Calculated properties

compound & space group & theory & remark & magnetic moment [μB per formula unit] \\
\hline
tetragonal PaGeTe & P4/nmm, no. 129 & optB86b-vdW & - & 0.00 \\
Na2CeYSe4 & C2/m & r²SCAN & another spin order may be lower & 1.00 \\
orthorhombic ScFe$_{3}$Si$_{2}$ (scandium iron silicide) & Pmmn, no. 59 & r²SCAN & - & 5.20 \\
monoclinic Cu$_{3}$Ga$_{2}$VO$_{6}$ (copper gallium vanadium oxide) & C2/m, no. 12 & r²SCAN+U & - & 0.00 \\
NaTl3Cl4 & R3m & r²SCAN+rVV10 & - & 0.00 \\
tetragonal intermetallic CoPd$_{2}$ & I4/mmm, no. 139 & r²SCAN & - & 2.71 \\
monoclinic Na$_{4}$B$_{5}$C$_{5}$ & C2/m, no. 12 & r²SCAN & - & 0.00 \\
tetragonal Ti$_{2}$TaCN$_{2}$ & I4/mmm, no. 139 & r²SCAN & - & 0.00 \\
trigonal ZrSn$_{2}$S$_{6}$ (zirconium tin sulfide) & P$\bar{3}$m1, no. 164 & r²SCAN & - & 0.00 \\
orthorhombic NaV$_{3}$O$_{7}$ (sodium vanadium oxide) & Pnma, no. 62 & r²SCAN & - & 0.00 \\
rhombohedral BaBiSbTe & R3m, no. 160 & r²SCAN+rVV10 & - & 0.00 \\
monoclinic MnTi$_{3}$GeO$_{10}$ & C2/m, no. 12 & r²SCAN+U & - & 0.00 \\
hexagonal ScZrS$_{2}$ (scandium zirconium sulfide) & P6$_{3}$/mmc, no. 194 & r²SCAN & - & 0.00 \\
monoclinic Y$_{2}$CrO$_{6}$ (yttrium chromium oxide) & C2/c, no. 15 & r²SCAN & - & 0.00 \\
spinel Ni$_{2}$GeO$_{4}$ & - & r²SCAN & other calculations of this phase find no net moment & 4.00 \\
BeGa2Se4 & I-42m & r²SCAN & - & 0.00 \\
Mg2CoGe & P63/mmc & r²SCAN & - & 0.00 \\
trigonal Ge$_{2}$SiTe$_{3}$ & P3m1, no. 156 & r²SCAN+rVV10 & - & 0.00 \\
orthorhombic ZnH$_{2}$ (zinc hydride) & Cmce, no. 64 & rev-vdW-DF2 & - & 0.00 \\
monoclinic Cu$_{2}$NiSiS$_{3}$Te & Cm, no. 8 & optB86b-vdW & another spin order may be lower & 1.51 \\
rhombohedral PbTa$_{2}$O$_{6}$ (lead tantalum oxide) & R$\bar{3}$m, no. 166 & r²SCAN & - & 0.00 \\
SrYFe2O5 & P4/mmm & PBEsol & other calculations of this phase find no net moment & 6.52 \\
trigonal intermetallic Na$_{2}$In$_{3}$Bi$_{3}$ & P3m1, no. 156 & PBEsol & - & 0.00 \\
cubic Ba$_{2}$NiNbO$_{6}$ (barium nickel niobium oxide) & Fm$\bar{3}$m, no. 225 & PBE+U & - & 1.01 \\
tetragonal intermetallic UCu$_{4}$Al$_{8}$ & I4/mmm, no. 139 & HSE06 & other calculations of this phase find no net moment & 2.54 \\
CaZnSb & P-6m2 & r²SCAN & - & 0.00 \\
tetragonal intermetallic Mn$_{9}$Pd$_{10}$Pb & P4/m, no. 83 & r²SCAN & - & 4.67 \\
monoclinic Mn$_{2}$Cl$_{5}$ (manganese chloride) & C2/m, no. 12 & r²SCAN+rVV10 & - & 0.00 \\
rhombohedral Si$_{2}$SbAs & R3m, no. 160 & r²SCAN & - & 0.00 \\
hexagonal CaZrNi$_{2}$As$_{2}$ (calcium zirconium nickel arsenide) & P6$_{3}$/mmc, no. 194 & r²SCAN & - & 0.00 \\
orthorhombic SrAgAsO$_{4}$ & Cmcm, no. 63 & HSE06 & - & 0.00 \\
cubic intermetallic RuGa$_{4}$ & Im$\bar{3}$m, no. 229 & r²SCAN+rVV10 & - & 0.00 \\